Computed values

Cs3AlCl6 (Fm-3m) was studied in r2SCAN+rVV10, where its theoretical density equals 3.19 g/cm^3, its E$_{hull}$ (compound itself excluded from the hull) equals 52 meV atom⁻¹ and its cohesive energy per atom equals 3.57 eV/atom.
Cs$_2$KCoF$_6$ (#225) was studied in r2SCAN+U, where its theoretical density equals 4.35 g/cm^3 and its E$_{hull}$ (compound itself excluded from the hull) equals -47 meV atom⁻¹.
Within r2SCAN, KCuSn4Te5 (I-4) is found to have a mean atomic volume of 32.1 Å³/atom.
Within PBEsol, Zr$_2$TaC$_2$N (#164) is found to have a mean atomic volume of 11.8 Å³/atom.
Within r2SCAN, PdTiF$_8$ (#44) is found to have a theoretical density of 4.05 g/cm^3, an E$_{hull}$ (compound itself excluded from the hull) of 11 meV atom⁻¹ and a cohesive energy per atom of 4.06 eV/atom.
Within HSE06@PBE, LuAsO4 (I41/amd) is found to have a calculated electronic band gap of 5.66 eV.
Within MS2, GaIn$_2$P$_3$ (#119) (remark: doubtful: it includes the strain energy of another functional's geometry) is found to have a formation energy from the elements of -0.28 eV/atom.
Within r2SCAN+rVV10, Fe2P-type BaI$_2$ is found to have a theoretical density of 5.22 g/cm^3, an E$_{hull}$ (compound itself excluded from the hull) of -305 meV atom⁻¹ and a cohesive energy per atom of 3.81 eV/atom. As measured, BaI2 (Pnma) has a density of 5.15 g/cm³ (printed as specific gravity) and a cohesive energy of 3.55 eV per atom (heats of formation).
Within PBEsol, at 300 K with vibrations, TaPdPt$_2$ (#139) is found to have a PBEsol volume at 300 K including vibrational effects of 15.30 Å³/atom.
Within r2SCAN+rVV10, antifluorite Li$_2$Te (#225) is found to have a theoretical density of 3.45 g/cm^3, an E$_{hull}$ (compound itself excluded from the hull) of -243 meV atom⁻¹ and a cohesive energy per atom of 3.09 eV/atom. Experimentally, it has a density of 3.39 g/cm³ (fluorite, X-ray) and a cohesive energy of 2.97 eV per atom (heats of formation).
Within r2SCAN+D3(BJ), a sheet of ZrSnS$_4$ (#10) (thickness of 3 layers) is found to have a cleavage energy E$_{cl}$ of 0.32 J/m².
Within HSE06, Ca(OH)Br (#186) is found to have a calculated minimum vertical gap between the valence and conduction bands of 5.80 eV.
Within HSE06, CuMnF$_6$ (#139) is found to have a calculated electronic band gap of 2.97 eV.
Within r2SCAN, BaLaCuGaO$_5$ (#42) is found to have a mean atomic volume of 13.6 Å³/atom.
Within PBE, Cs$_3$RbF$_4$ (#221) is found to have a calculated maximum gap around the Fermi energy of 5.341 eV and a calculated energy of the lowest unoccupied state relative to the highest occupied state of 5.341 eV.
SnSiO$_4$ (#5) (at a pressure of 4 GPa) was studied in HSE06@PBE, where its calculated electronic band gap equals 4.66 eV.
MgAl$_2$O$_4$ spinel (at a pressure of 3 GPa) was studied in PBEsol, where its cell length a equals 8.065 angstrom, its theoretical density equals 3.603 g/cm^3, its mean nearest-neighbor separation equals 1.917 angstrom, its minimum first-shell distance around O equals 1.915 angstrom, its distance from oxygen to the furthest atom in its first coordination sphere equals 1.932 angstrom and its volume strain ε$_V$ equals -1.502 %. As measured, MgAl2O4 (Fd-3m) at ambient pressure has a = 8.09 Å. As measured, MgAl2O4 (spinel, Fd-3m) at ambient pressure has a density of 3581 kg/m³.
Within r2SCAN0, Na$_2$BeF$_4$ (#139) is found to have a formation energy from the elements of -3.18 eV/atom.
ScReAl (Imma) was studied in PBEsol, where its formation energy from the elements equals -0.41 eV/atom.
Within HSE06 with spin-orbit coupling, chalcopyrite CuInSe2 (I-42d) is found to have an E$_{inv}$ (HSE06, negative for inverted bands) of 0.71 eV, a SOC-included electronic gap at the HSE06 level of 0.70 eV and a HSE06 topological band gap of 0.00 eV.
YBeBO$_4$ (#82) was studied in the learned potential PET-MAD, at its own relaxed structure and not DFT's, where its equilibrium volume predicted by a machine-learned interatomic potential equals 9.60 Å³/atom, its MLFF-predicted E$_{form}$ after MLFF relaxation equals -3.151 eV/atom and its energy relative to competing phases from a machine-learning potential at its own optimized geometries equals 119 meV atom⁻¹.
LiAl(OH)$_4$ (#4) was studied in r2SCAN+rVV10, where its theoretical density equals 2.46 g/cm^3, its E$_{hull}$ (compound itself excluded from the hull) equals 25 meV atom⁻¹ and its cohesive energy per atom equals 4.44 eV/atom.
Within PET-OMat-S+D3(BJ) (machine-learned potential), a sheet of Sb$_2$Se$_3$ (#62) (thickness of 3 layers) is found to have a cleavage energy E$_{cl}$ of 0.53 J/m².
Within r2SCAN, Sr$_3$Ta$_5$O$_{15}$ (#123) is found to have a net magnetization of 0.00 μB per atom.
Within r2SCAN, CaBe2P2 (P-3m1) is found to have a formation energy from the elements of -0.86 eV/atom.
Within SevenNet-l3i5 (machine-learned potential), Ag2CuAl (I-4m2) is found to have a stiffness matrix element C11 of 106.3 GPa, a stiffness matrix element C12 of 111.1 GPa, a stiffness matrix element C13 of 90.44 GPa, a stiffness matrix element C33 of 116.4 GPa and a stiffness matrix element C44 of 16.19 GPa.
BaRh$_2$Al$_9$ (#191) was studied in r2SCAN, where its mean atomic volume equals 19.1 Å³/atom.
Within PBEsol, delafossite CuInO$_2$ is found to have a bulk modulus B of 136 GPa.
K$_4$MgCr$_2$F$_{11}$ (#51) was studied in a test of r2SCAN+U's magnetic order (no splitting calculated), where its average altermagnetic spin splitting (HSE06) equals 0.000 eV.
BeTe (F-43m) (-2% uniaxial strain along [111]) was studied in PBEsol, where its cell length a equals 5.584 angstrom, its theoretical density equals 5.213 g/cm^3, its mean nearest-neighbor separation equals 2.401 angstrom, its minimum first-shell distance around Te equals 2.401 angstrom, its distance from tellurium to the furthest atom in its first coordination sphere equals 2.424 angstrom and its mean ε$_{trans}$ equals 0.369 %. Measurements on unstrained BeTe (F-43m) find a density of 5.09 g/cm³. Measurements on unstrained BeTe (sphalerite, F-43m) find a = 5.626 Å (298 K).
SrPb2As2 (R-3m) was studied in rev-vdW-DF2, where its formation energy from the elements equals -0.57 eV/atom.
Cs2Se (P42/mnm) was studied in r2SCAN+rVV10, where its theoretical density equals 3.24 g/cm^3 and its cohesive energy per atom equals 2.57 eV/atom. In experiments on Cs2Se (phase not stated), the density is 4.39 g/cm³ (pycnometric) and the cohesive energy is 2.85 eV per atom (heats of formation).